Simulation summary

monoclinic Rb2MnMoN4 in C2 by r²SCAN → volume of the conventional unit cell (32 atoms) 567.7 Å³
monoclinic SrMgCl4 in P2/c by r²SCAN → volume of the conventional unit cell (12 atoms) 304.0 Å³, volume per atom 25.33 Å³
BeZn3Te4 in P-4m2 by GGA-PBEsol → volume of the conventional unit cell 211.0 Å³, number of atoms in the cell 8
La3Ni2N3P2 in I4/mmm by MACE-MPA-0 (machine-learned potential) → volume of the conventional unit cell 311.2 Å³, number of atoms in the cell 20